Calculated properties

We ran r2SCAN+U on Co1 Mg2 O8 V2 [#64] (temperature: 600 K) and found that its frequency ω at which the normalized cumulative κL reaches 50% is 80 1/cm and its frequency ω at which the normalized cumulative κL reaches 90% is 221 1/cm.

We ran r2SCAN+rVV10 on Cs1 K1 Na1 Sb1 [#164] (temperature: 300 K) and found that its frequency ω at which the normalized cumulative κL reaches 50% is 26 1/cm and its frequency ω at which the normalized cumulative κL reaches 90% is 70 1/cm.

When C14 TaCo2 (temperature: 300 K) is calculated with DFT (r2SCAN), the frequency ω at which the normalized cumulative κL reaches 50% is 65 1/cm and the frequency ω at which the normalized cumulative κL reaches 90% is 218 1/cm.

We ran DFT (r2SCAN) on F1 O3 P1 Sr1 [#14] (temperature: 300 K) and found that its frequency ω at which the normalized cumulative κL reaches 50% is 55 1/cm and its frequency ω at which the normalized cumulative κL reaches 90% is 153 1/cm.

When antifluorite Na2Te (temperature: 300 K) is calculated with r2SCAN+rVV10, the frequency ω at which the normalized cumulative κL reaches 50% is 40 1/cm and the frequency ω at which the normalized cumulative κL reaches 90% is 133 1/cm.

When Ca1 Mn2 O6 Sn1 [#146] (temperature: 600 K) is calculated with r2SCAN+U, the frequency ω at which the normalized cumulative κL reaches 50% is 68 1/cm and the frequency ω at which the normalized cumulative κL reaches 90% is 173 1/cm.

When half-Heusler HfCoBi [F-43m] (at 300 K) is calculated with DFT (r2SCAN), the frequency ω at which the normalized cumulative κL reaches 50% is 80 1/cm and the frequency ω at which the normalized cumulative κL reaches 90% is 128 1/cm.

When Ba1 Se3 [#7] (temperature: 300 K) is calculated with r2SCAN+rVV10, the frequency ω at which the normalized cumulative κL reaches 50% is 23 1/cm and the frequency ω at which the normalized cumulative κL reaches 90% is 81 1/cm.

We ran r2SCAN+U on F6 Fe2 Zn1 [#136] (temperature: 300 K) and found that its frequency ω at which the normalized cumulative κL reaches 50% is 73 1/cm and its frequency ω at which the normalized cumulative κL reaches 90% is 188 1/cm.

We ran r2SCAN+rVV10 on Ca2 Ga2 S3 Se2 [#164] (temperature: 300 K) and found that its frequency ω at which the normalized cumulative κL reaches 50% is 63 1/cm and its frequency ω at which the normalized cumulative κL reaches 90% is 121 1/cm.

We ran DFT (r2SCAN) on F3 Y1 [#176] (temperature: 600 K) and found that its frequency ω at which the normalized cumulative κL reaches 50% is 71 1/cm and its frequency ω at which the normalized cumulative κL reaches 90% is 200 1/cm.

When Cu2 Mg1 S2 Se2 Si1 [#42] (temperature: 300 K) is calculated with DFT (r2SCAN), the frequency ω at which the normalized cumulative κL reaches 50% is 36 1/cm and the frequency ω at which the normalized cumulative κL reaches 90% is 107 1/cm.

We ran DFT (r2SCAN) on AgAuSe4 [P2/c] (at 600 K) and found that its frequency ω at which the normalized cumulative κL reaches 50% is 24 1/cm and its frequency ω at which the normalized cumulative κL reaches 90% is 62 1/cm.

We ran DFT (r2SCAN) on ordered Mg0.75Hg0.25S [#215] (temperature: 300 K) and found that its frequency ω at which the normalized cumulative κL reaches 50% is 97 1/cm and its frequency ω at which the normalized cumulative κL reaches 90% is 159 1/cm.

When As1 Ge1 P1 [#4] (temperature: 300 K) is calculated with r2SCAN+rVV10, the frequency ω at which the normalized cumulative κL reaches 50% is 41 1/cm and the frequency ω at which the normalized cumulative κL reaches 90% is 93 1/cm.

When Fe1 O7 P2 Pb1 [#14] (temperature: 300 K) is calculated with r2SCAN+U, the frequency ω at which the normalized cumulative κL reaches 50% is 40 1/cm and the frequency ω at which the normalized cumulative κL reaches 90% is 210 1/cm.